Simulation summary

According to r²SCAN+rVV10, a-IGTO (In:Sn:Ga = 79:13:8) (remark: a learned potential made the glass) has a dens. of 6.77 g/cm³.